First-principles data

Q: What does DFT-r2SCAN give for Sr5Au2Si2 (No. 64)?
A: The minimum Si–Si interatomic distance is 2.45 angstrom, the shortest Sr–Au distance is 3.21 angstrom and the shortest Sr–Si distance is 3.28 angstrom.

Q: What does r2SCAN+rVV10 give for hexagonal C(0001)/tetragonal Ba2OTe(001)?
A: The minimum interfacial distance is 3.57 angstrom and the interface dipole Δ is 0.07 eV.